DFT results

Compound	Symmetry	Theory	Remark	Result
cubic cerium nitride	Fm-3m, no. 225	PBE	-	magnetic moment 0.3 μB/formula unit
ZrPSe	P4/nmm	r2SCAN+rVV10	-	total spin moment per formula unit 0.00 μB
Sr2Y2CP2	Cc	r2SCAN	-	net moment 0.00 μB/formula unit
orthorhombic CuPtPd2	Cmmm, no. 65	r2SCAN	-	net magnetic moment 0.00 μB per formula unit
rhombohedral Ru3FeY2	R-3m, no. 166	r2SCAN	-	magnetic moment 2.03 μB per formula unit
tetragonal WKSbO6	P4/nmm, no. 129	r2SCAN	-	net moment per formula unit 0.00 μB
monoclinic NbCoF7	P2_1/m, no. 11	r2SCAN	another spin order may be lower	magnetic moment 3.00 μB/formula unit
trigonal MnCoMgF6	P-31c, no. 163	r2SCAN+U	-	magnetic moment 2.00 μB per formula unit
CaCrMnP2	I-4m2	r2SCAN	-	total spin moment per formula unit 0.00 μB
FeSb2O6	P42/mnm	PBE	-	total spin moment per formula unit 4.19 μB
triclinic Se8S2I4	P1, no. 1	r2SCAN+rVV10	-	magnetic moment 0.00 μB/formula unit
Gd2Si2O7	Pnma	r2SCAN	the magnetic order is undecided	total magnetic moment 0.00 μB/formula unit